According to r²SCAN+U+rVV10, orthorhombic AuCs2NiO4 (Fdd2) has a cell volume V (64 atoms) of 1555 Å³.

At the DFT-r2SCAN level, hexagonal Al3FeSc3Si2 (P-62m) shows a cell volume V (Z = 1) of 149.7 Å³.

According to DFT (LDA), Ba2SeH2 (P-3m1) has a cell volume V of 128.0 Å³ and a number of atoms in the cell of 5.

According to PET-OMat-S (machine-learned potential), trigonal Al3NP2 (P3m1) has a cell volume V (Z = 1) of 103.1 Å³.

At the DFT-r2SCAN level, B1 rubidium chloride shows a cell volume V (8 atoms) of 289.5 Å³.

According to DFT-PBEsol, monoclinic Al4Pt2W (C2/m) has a cell volume V of 217.5 Å³ and a number of formula units Z of 2.

At the HISS level, orthorhombic Eu2Pd3 (Immm) shows a cell volume V of 231.3 Å³ and a number of atoms in the cell of 10.

At the HSEsol+SOC level, tetragonal As2BaIrNi (I-4m2) shows a cell volume V (Z = 2) of 200.1 Å³.

At the r²SCAN+rVV10 level, jeppeite (potassium hexatitanate) shows a cell volume V of 527.5 Å³ and a number of formula units Z of 2.

According to r²SCAN+rVV10, hexagonal MoS4W (P-6m2) has a cell volume V (6 atoms) of 108.6 Å³.

According to DFT-r2SCAN, rhombohedral NPdV2 (R3m) has a cell volume V (hexagonal axes, Z = 3) of 138.0 Å³ and a volume per atom of 11.50 Å³.

At the r²SCAN+rVV10 level, SrCd2Sb2 (P-3m1) shows a cell volume V (Z = 1) of 151.1 Å³.

According to DFT (LDA), trigonal AlCaHSi (P3m1) has a cell volume V (Z = 1) of 64.83 Å³.

At the DFT-r2SCAN level, PdSi3 (P21/m) shows a cell volume V (Z = 20) of 1444 Å³.

At the Tersoff (force field) level, orthorhombic Ge4Si (Imma) shows a cell volume V of 441.4 Å³ and a number of atoms in the cell of 20.

At the DFT-PBEsol level, tetragonal copper gallium telluride (CuGaTe2) (P-4m2) shows a cell volume V (Z = 1) of 107.1 Å³.